Computed values

* Ga₂Co₆Y₃ (Im3̄m, #229): r2SCAN energy above hull 75 meV/atom, cohesive energy 4.48 eV/atom, states at Fermi level 0.97 per eV per atom, unenhanced Sommerfeld coefficient 25.3 mJ/(mol K²), density 7.17 g/cm³
* SrPtCd (Pnma): r2SCAN energy above hull 0.0 meV/atom, cohesive energy 3.60 eV/atom, states at Fermi level 0.34 per eV per atom, unenhanced Sommerfeld coefficient 2.40 mJ/(mol K²), density 9.01 g/cm³, formation energy with spin-orbit coupling -0.713 eV/atom
* Mg14MnSn (Amm2): r2SCAN energy above hull 48 meV/atom, cohesive energy 1.90 eV/atom, states at Fermi level 0.37 per eV per atom, unenhanced Sommerfeld coefficient 14.1 mJ/(mol K²), density 2.43 g/cm³, formation energy with spin-orbit coupling -0.002 eV/atom
* Pt₃Sr₂GeSi₄ (P4̄m2, #115): r2SCAN energy above hull 40 meV/atom, cohesive energy 5.13 eV/atom, states at Fermi level 0.38 per eV per atom, unenhanced Sommerfeld coefficient 9.0 mJ/(mol K²), density 8.43 g/cm³, formation energy with spin-orbit coupling -0.798 eV/atom
* InAuIrMg (P4mm, #99): r2SCAN energy above hull 78 meV/atom, cohesive energy 4.00 eV/atom, states at Fermi level 0.26 per eV per atom, unenhanced Sommerfeld coefficient 2.48 mJ/(mol K²), density 12.79 g/cm³, formation energy with spin-orbit coupling -0.324 eV/atom
* Ba3SrSn12 (Pmm2): r2SCAN energy above hull 42 meV/atom, cohesive energy 3.40 eV/atom, states at Fermi level 0.38 per eV per atom, unenhanced Sommerfeld coefficient 14.2 mJ/(mol K²), density 6.23 g/cm³, formation energy with spin-orbit coupling -0.464 eV/atom
* SnCuAs₂ (I4̄2d, #122): r2SCAN energy above hull 41 meV/atom, cohesive energy 3.26 eV/atom, states at Fermi level 0.57 per eV per atom, unenhanced Sommerfeld coefficient 5.40 mJ/(mol K²), density 5.79 g/cm³, formation energy with spin-orbit coupling -0.036 eV/atom
* Zr5In (P-62m): r2SCAN energy above hull 64 meV/atom, cohesive energy 5.28 eV/atom, states at Fermi level 0.72 per eV per atom, unenhanced Sommerfeld coefficient 10.14 mJ/(mol K²), density 6.86 g/cm³
* La2NiAuN (P4/mmm): r2SCAN energy above hull 108 meV/atom, cohesive energy 5.03 eV/atom, states at Fermi level 0.77 per eV per atom, unenhanced Sommerfeld coefficient 9.00 mJ/(mol K²), density 8.90 g/cm³, formation energy with spin-orbit coupling -0.900 eV/atom
* Rh₃CaSi₂ (Imma, #74): r2SCAN energy above hull 0.0 meV/atom, cohesive energy 5.62 eV/atom, states at Fermi level 0.34 per eV per atom, unenhanced Sommerfeld coefficient 4.86 mJ/(mol K²), density 7.06 g/cm³
* Ir₂Ac₄Se (R3̄m, #166): r2SCAN+rVV10 energy above hull 0.0 meV/atom, cohesive energy 5.86 eV/atom, states at Fermi level 0.18 per eV per atom, unenhanced Sommerfeld coefficient 3.01 mJ/(mol K²), density 9.74 g/cm³, formation energy with spin-orbit coupling -1.075 eV/atom
* Pt (Im-3m): r2SCAN energy above hull 95 meV/atom, cohesive energy 5.59 eV/atom, states at Fermi level 0.89 per eV per atom, unenhanced Sommerfeld coefficient 2.11 mJ/(mol K²), density 20.93 g/cm³, formation energy with spin-orbit coupling 0.108 eV/atom [measured: Pt (Fm-3m): Sommerfeld coefficient 6.69 mJ/(mol K²) (low temperature); Pt (fcc, Fm-3m): density 21.4 g/cm³ (293 K); Pt (phase not stated): cohesive energy 566 kJ/mol (standard enthalpy of atomisation at 298 K)]
* Sc₄SbAsSe₂ (P2/m, #10): r2SCAN energy above hull 40 meV/atom, cohesive energy 4.91 eV/atom, states at Fermi level 0.46 per eV per atom, unenhanced Sommerfeld coefficient 8.72 mJ/(mol K²), density 5.11 g/cm³, formation energy with spin-orbit coupling -1.590 eV/atom
* Nb₅N₆ (P6₃/mcm, #193): r2SCAN energy above hull 0.0 meV/atom, cohesive energy 6.82 eV/atom, states at Fermi level 0.41 per eV per atom, unenhanced Sommerfeld coefficient 10.6 mJ/(mol K²), density 7.45 g/cm³
* InPd₃Sr₂As₄ (P4̄m2, #115): r2SCAN energy above hull 74 meV/atom, cohesive energy 3.74 eV/atom, states at Fermi level 0.44 per eV per atom, unenhanced Sommerfeld coefficient 10.3 mJ/(mol K²), density 7.13 g/cm³
* GaZn₅Ag₄ (P4/mmm, #123): r2SCAN energy above hull 57 meV/atom, cohesive energy 2.16 eV/atom, states at Fermi level 0.28 per eV per atom, unenhanced Sommerfeld coefficient 6.6 mJ/(mol K²), density 8.77 g/cm³
* WTa₃Se₂S₆ (Imm2, #44): r2SCAN+rVV10 energy above hull 19 meV/atom, cohesive energy 5.83 eV/atom, states at Fermi level 0.25 per eV per atom, unenhanced Sommerfeld coefficient 7.1 mJ/(mol K²), density 7.54 g/cm³, formation energy with spin-orbit coupling -1.046 eV/atom
* FeLa₃Ca (Pm3̄m, #221): r2SCAN energy above hull 162 meV/atom, cohesive energy 3.55 eV/atom, states at Fermi level 0.95 per eV per atom, unenhanced Sommerfeld coefficient 11.20 mJ/(mol K²), density 4.90 g/cm³
* Cu₃AgF₉ (P2₁/m, #11): r2SCAN energy above hull 9 meV/atom, cohesive energy 3.39 eV/atom, states at Fermi level 0.17 per eV per atom, unenhanced Sommerfeld coefficient 5.3 mJ/(mol K²), density 4.99 g/cm³
* VHfAs (Pnma, #62): r2SCAN energy above hull 0.0 meV/atom, cohesive energy 5.52 eV/atom, states at Fermi level 0.37 per eV per atom, unenhanced Sommerfeld coefficient 2.61 mJ/(mol K²), density 10.43 g/cm³, formation energy with spin-orbit coupling -0.886 eV/atom
* ZnPt₁₂Pd₃ (P4/mmm, #123): r2SCAN energy above hull 2 meV/atom, cohesive energy 5.24 eV/atom, states at Fermi level 1.33 per eV per atom, unenhanced Sommerfeld coefficient 50.1 mJ/(mol K²), density 18.78 g/cm³, formation energy with spin-orbit coupling -0.117 eV/atom
* Au₆Pd₇Ca₄ (Im3̄m, #229): r2SCAN energy above hull 40 meV/atom, cohesive energy 3.98 eV/atom, states at Fermi level 0.26 per eV per atom, unenhanced Sommerfeld coefficient 10.4 mJ/(mol K²), density 10.72 g/cm³, formation energy with spin-orbit coupling -0.595 eV/atom
* PdLa₄C (C2/c, #15): r2SCAN energy above hull 91 meV/atom, cohesive energy 4.89 eV/atom, states at Fermi level 0.87 per eV per atom, unenhanced Sommerfeld coefficient 12.36 mJ/(mol K²), density 6.45 g/cm³
* FeNi₃Y₄O₁₂ (P1̄, #2): r2SCAN+U energy above hull 4 meV/atom, states at Fermi level 0.12 per eV per atom, unenhanced Sommerfeld coefficient 5.8 mJ/(mol K²), density 5.98 g/cm³